{"formula": "Hf3Ge2", "sg": "P4/mbm", "case": "at 600 K", "xc": "r²SCAN", "cutoff frequency for 50% of the phonon heat transport [cm^-1]": 60, "cutoff frequency for 90% of the phonon heat transport [cm^-1]": 108}
{"formula": "Sr2CaAlO4F", "sg": "Fmmm", "case": "at 300 K", "xc": "r²SCAN", "cutoff frequency for 50% of the phonon heat transport [cm^-1]": 72, "cutoff frequency for 90% of the phonon heat transport [cm^-1]": 368}
{"formula": "monoclinic BiRuS", "sg": "P2_1/c", "case": "temp. 300 K", "xc": "r²SCAN", "cutoff frequency for 50% of the phonon heat transport [cm^-1]": 41, "cutoff frequency for 90% of the phonon heat transport [cm^-1]": 79}
{"formula": "orthorhombic Mg2PdO4", "sg": "Cmmm", "case": "temp. 300 K", "xc": "r²SCAN", "cutoff frequency for 50% of the phonon heat transport [cm^-1]": 135, "cutoff frequency for 90% of the phonon heat transport [cm^-1]": 299}
{"formula": "hexagonal BaAl(BO3)F2", "sg": "P6_3/m", "case": "temp. 300 K", "xc": "r²SCAN", "cutoff frequency for 50% of the phonon heat transport [cm^-1]": 73, "cutoff frequency for 90% of the phonon heat transport [cm^-1]": 367}
{"formula": "X2-Y2SiO5", "sg": "C2/c", "case": "temp. 600 K", "xc": "r²SCAN", "cutoff frequency for 50% of the phonon heat transport [cm^-1]": 59, "cutoff frequency for 90% of the phonon heat transport [cm^-1]": 226}
{"formula": "tetragonal CaAlGeF", "sg": "P4/nmm", "case": "temp. 300 K", "xc": "r²SCAN", "cutoff frequency for 50% of the phonon heat transport [cm^-1]": 84, "cutoff frequency for 90% of the phonon heat transport [cm^-1]": 264}
{"formula": "hcp Re", "case": "temp. 600 K", "xc": "r²SCAN", "cutoff frequency for 50% of the phonon heat transport [cm^-1]": 115, "cutoff frequency for 90% of the phonon heat transport [cm^-1]": 149}
{"formula": "monoclinic NaYO2", "sg": "C2/c", "case": "temp. 300 K", "xc": "r²SCAN", "cutoff frequency for 50% of the phonon heat transport [cm^-1]": 69, "cutoff frequency for 90% of the phonon heat transport [cm^-1]": 225}
{"formula": "orthorhombic NiFeGaO4", "sg": "Imma", "case": "temp. 300 K", "xc": "r²SCAN+U", "cutoff frequency for 50% of the phonon heat transport [cm^-1]": 73, "cutoff frequency for 90% of the phonon heat transport [cm^-1]": 181}
{"formula": "monoclinic Ba2CoInO5", "sg": "P2_1", "case": "temp. 300 K", "xc": "r²SCAN+U", "cutoff frequency for 50% of the phonon heat transport [cm^-1]": 46, "cutoff frequency for 90% of the phonon heat transport [cm^-1]": 137}
{"formula": "orthorhombic Ta2S", "sg": "Pbcm", "case": "temp. 600 K", "xc": "r²SCAN", "cutoff frequency for 50% of the phonon heat transport [cm^-1]": 56, "cutoff frequency for 90% of the phonon heat transport [cm^-1]": 161}
{"formula": "Li3RuO4", "sg": "P2/c", "case": "at 300 K", "xc": "r²SCAN", "cutoff frequency for 50% of the phonon heat transport [cm^-1]": 74, "cutoff frequency for 90% of the phonon heat transport [cm^-1]": 329}
{"formula": "alpha-GdB3O6", "case": "temp. 300 K", "xc": "r²SCAN", "cutoff frequency for 50% of the phonon heat transport [cm^-1]": 95, "cutoff frequency for 90% of the phonon heat transport [cm^-1]": 654}
{"formula": "Ca2NH", "sg": "Fd-3m", "case": "at 600 K", "xc": "r²SCAN", "cutoff frequency for 50% of the phonon heat transport [cm^-1]": 79, "cutoff frequency for 90% of the phonon heat transport [cm^-1]": 218}
{"formula": "tetragonal CoSb2O4", "sg": "P4_2/m", "case": "temp. 600 K", "xc": "r²SCAN+U", "cutoff frequency for 50% of the phonon heat transport [cm^-1]": 44, "cutoff frequency for 90% of the phonon heat transport [cm^-1]": 276}